Formula	Space group	Functional	Result
rhombohedral CaSb2Te4	R-3m	r2SCAN	high-frequency dielectric constant 17.19
hexagonal potassium zinc arsenide (KZnAs)	P63/mmc	r2SCAN	high-frequency dielectric constant 8.36; lowest optical phonon frequency at Γ 48 cm⁻¹; ω_max(Γ) with LO–TO splitting 268 cm⁻¹
Mg6SbPN2	I4/mmm	r2SCAN	high-frequency dielectric constant 9.00; lowest optical phonon frequency at Γ 76 cm⁻¹; ω_max(Γ) with LO–TO splitting 585 cm⁻¹; mean wavenumber of the polar vibrational modes 140 cm⁻¹
orthorhombic Ho2TiO5	-	r2SCAN	high-frequency dielectric constant 4.16; lowest optical phonon frequency at Γ 74 cm⁻¹; ω_max(Γ) with LO–TO splitting 888 cm⁻¹; mean wavenumber of the polar vibrational modes 271 cm⁻¹
monoclinic rubidium gallium chloride (Rb2GaCl7)	P21/m	HSE06	high-frequency dielectric constant 2.45; lowest optical phonon frequency at Γ -18 cm⁻¹; ω_max(Γ) with LO–TO splitting 408 cm⁻¹
anti-Ruddlesden-Popper Sr4P2O	I4/mmm	r2SCAN	high-frequency dielectric constant 6.32; lowest optical phonon frequency at Γ 58 cm⁻¹; ω_max(Γ) with LO–TO splitting 419 cm⁻¹; mean wavenumber of the polar vibrational modes 76 cm⁻¹
Cs2TlBi	Fm-3m	r2SCAN	high-frequency dielectric constant 27.16
triclinic CaSnP2Se6	P-1	r2SCAN	high-frequency dielectric constant 8.03; lowest optical phonon frequency at Γ -27 cm⁻¹; ω_max(Γ) with LO–TO splitting 477 cm⁻¹
β-Mg3As2	P-3m1	r2SCAN	high-frequency dielectric constant 8.89; lowest optical phonon frequency 112 cm⁻¹; ω_max(Γ) with LO–TO splitting 326 cm⁻¹
Ba2ZrO3F2	I-4m2	r2SCAN	high-frequency dielectric constant 3.61
tetragonal BeB2Te4	I-4	r2SCAN	high-frequency dielectric constant 9.54
monoclinic CsSbS2	C2/c	r2SCAN	high-frequency dielectric constant 4.34; lowest optical phonon frequency at Γ 23 cm⁻¹; ω_max(Γ) with LO–TO splitting 353 cm⁻¹
Cu3NbTeSe3	R3m	r2SCAN	high-frequency dielectric constant 7.46; lowest optical phonon frequency at Γ 73 cm⁻¹; ω_max(Γ) with LO–TO splitting 317 cm⁻¹; polar coupling factor 1/ε(∞) − 1/ε(0) 0.0050
tetragonal lithium lead tin sulfide (Li2PbSnS4)	I-42m	r2SCAN	high-frequency dielectric constant 6.76; lowest optical phonon frequency at Γ -16 cm⁻¹; ω_max(Γ) with LO–TO splitting 417 cm⁻¹
triclinic PbGe2Br3Cl3	P1	r2SCAN	high-frequency dielectric constant 4.41
SrPbI4	Pmc21	r2SCAN	high-frequency dielectric constant 5.56